r²SCAN gives BaPbBiSbO6 (Pmn21) a volume of the conventional unit cell (Z = 2) of 320.8 Å³. r²SCAN predicts that Gd₃MgO (#221) (remark: not the ground state) has a volume of the conventional unit cell of 117.0 Å³ and a number of atoms in the cell of 5. r2SCAN+rVV10 gives NaCl-type TeY a volume of the conventional unit cell of 231.3 Å³ and a number of atoms in the cell of 8. PET-OMat-S (machine-learned potential) gives CoFeNi₂ (#99) a volume of the conventional unit cell (4 atoms) of 44.06 Å³ and a volume per atom of 11.02 Å³. r²SCAN gives TaNbOs8 (P4/m) a volume of the conventional unit cell (10 atoms) of 148.4 Å³. r²SCAN predicts that CaO₃Ti (#38) has a volume of the conventional unit cell (Z = 2) of 116.1 Å³ and a volume per atom of 11.61 Å³. PET-OMat-S (machine-learned potential) predicts that C₂Co₆GeSn (#123) has a volume of the conventional unit cell (10 atoms) of 109.0 Å³ and a volume per atom of 10.90 Å³. PBEsol gives YZn2 (Imma) a volume of the conventional unit cell (12 atoms) of 229.2 Å³. r²SCAN predicts that MgPbSe₃Sn (#156) has a volume of the conventional unit cell (Z = 1) of 155.2 Å³ and a volume per atom of 25.87 Å³. PET-MAD-S 1.6 (machine-learned potential) predicts that vacancy-ordered double perovskite Rb2PtCl6 (Fm-3m) has a volume of the conventional unit cell of 1001 Å³ and a number of formula units Z of 4. PET-OMat-S (machine-learned potential) predicts that CoGe₂ (#140) has a volume of the conventional unit cell of 170.4 Å³ and a number of atoms in the cell of 12. PET-OMAD-S (machine-learned potential) predicts that Cu3Bi (R-3m) has a volume of the conventional unit cell (hexagonal axes) of 553.5 Å³ and a number of formula units Z of 9.